DFT results

Calculations on Pd2Pt4Cu3 (P3m1) with DFT (r2SCAN) yield a CIELAB lightness L* of 85, an a* of 1, a b* (CIELAB color) of 4 and a C* value in CIELAB color space of 4. With r2SCAN+rVV10, we obtain for a-La-Hf-Al-O (cation ratio La:Hf:Al = 39:32:29) (remark: a learned potential made the glass) a density of 6.55 g/cc. Calculations on Li2HoBiS4 (P2/m) with DFT (r2SCAN) yield a splitting of the top two valence bands of 0.95 eV. Calculations on BaFeAtO₆ (P312) with hybrid DFT (HSE06) yield a calculated min. direct gap of 2.05 eV and a calculated band gap including spin-orbit coupling of 2.04 eV. With DFT (r2SCAN), we obtain for Hf₂ZrC₂ (R-3m) an E_f of -0.87 eV atom⁻¹. With r2SCAN+U, we obtain for pyrochlore Hg₂Ni₂SF₆ a magnitude of the Ni spin magnetic moment with spin-orbit coupling of 1.76 Bohr magnetons. Calculations on TiNi₂In₅ (I4/mmm) with DFT (r2SCAN) yield an In 5p PDOS per atom integrated over occupied states of 2.2 and an indium 5p band centre (filled states only, Fermi level at zero) of -3.92 eV. With DFT (r2SCAN), we obtain for TiCrC₂ (R3m) (lattice fixed to that of TiMoC₂) (remark: without LO-TO splitting) a top zone-centre optical mode of 606 1/cm.